DFT results

* ZrTaNi2Ge4 (space group No. 99): PBEsol+DMFT Sommerfeld coefficient 20.608 mJ/(mol K²)
* Sc3Cu4Sn2 (space group No. 189): r2SCAN meta-GGA formation energy relative to the convex hull 101 meV/atom, cohesive energy 4.19 eV/atom, density of states at the Fermi level 0.61 per eV per atom, bare electronic specific heat coefficient γ 13.05 mJ/(mol K²), ρ_calc 6.49 g/cm3, SOC-corrected formation energy -0.391 eV/atom
* Cd2Fe3Si (space group No. 166), +0.8% biaxial strain in the (0001) plane: PBEsol+DMFT Sommerfeld coefficient 174.78 mJ/(mol K²)
* Y2TaO5 (space group No. 12): PET-MAD, harmonic, at constant volume, on a structure that the potential relaxed and DFT didn't harmonic heat capacity at 298 K by a learned potential 158.4 J/(mol K)